We ran AM05 on Co3CuInSb [P3m1] and found that its unit cell volume (6 atoms) is 79.34 Å³ and its volume per atom is 13.22 Å³.
We ran PBE on Sn2Si3C5 [P3m1] and found that its unit cell volume is 128.0 Å³ and its number of formula units Z is 1.
When ordered Ba0.25Sr0.5Ca0.25O [P4/mmm] is calculated with rigid-ion Morse (force field), the unit cell volume is 138.0 Å³ and the number of atoms in the cell is 8.
We ran r²SCAN+rVV10 on CsNbCl3 [P63/mmc] and found that its unit cell volume is 271.9 Å³ and its number of formula units Z is 2.